First-principles data

| Crystal | Symmetry | Case | Theory | Remark | Result |
|---|---|---|---|---|---|
| NaTa$_3$N$_5$ | Cmcm | (010) surface plane | r2SCAN | - | work function 2.04 eV |
| CaCu$_2$O$_4$ | Pmna | - | r2SCAN shifted to the HSE06 gap | - | refractive index at 589 nm (along a) 2.93; refractive index at 589 nm (along b) 2.21; refractive index at 589 nm (along c) 2.70 |
| FeCoNiIr | Pmmm | - | HSE06 | - | calculated band gap 0.00 eV |
| Eu(SO4)(OH) | P21/c | - | r2SCAN | - | quadrupole coupling size (S) 2.52 MHz; highest NQR line (S) 1.30 MHz |
| Ba2CrNbS6 | C2/m | - | HSE06 | - | electronic permittivity 8.93; refractive index 2.99; birefringence 0.255; reflectance below the gap 0.248; electronic polarisability 40.0 Å³ per formula unit |
| Mg$_3$InH$_2$ | P4mm | - | r2SCAN | - | volume 15.8 Å³/atom |
| Na$_2$Ca$_2$F$_7$ | P$\bar{4}$m2 | - | r2SCAN | - | hole mass (in the ab plane) 26 m_e; hole mass (along c) 7.8 m_e |
| germanium disulfide (GeS$_2$) | P4$_2$/nmc | $\mathrm{F_{S}}$, in the growth that favours it most | r2SCAN+rVV10 with HSE06 band edges | - | formation energy with Fermi level in mid gap 1.09 eV |
| HfWGe2Si2 | P4mm | - | HSE06 | - | density of states within about 0.2 eV of the Fermi level 0.219 states/eV per atom |
| Hf3Se2 | I4/mmm | - | r2SCAN+rVV10 | - | field gradient Vzz (Se) 6.02 ×10²¹ V/m²; field gradient's asymmetry (Se) 0.00 |
| γ-CaP2O6 | Cc | - | r2SCAN | signs depend on the cell's orientation | electrons' part of the Pockels coefficient (r23) -0.03 pm/V; electrons' part of the Pockels coefficient (r53) 0.06 pm/V; electrons' part of the Pockels coefficient (r11) 0.05 pm/V; electrons' part of the Pockels coefficient (r42) -0.03 pm/V; electrons' part of the Pockels coefficient (r21) -0.04 pm/V; electrons' part of the Pockels coefficient (r51) -0.04 pm/V |
| ZnAl$_2$GeN$_4$ | I$\bar{4}$2m | (111) surface plane | r2SCAN | may be polar | surface energy 2.69 J/m2 |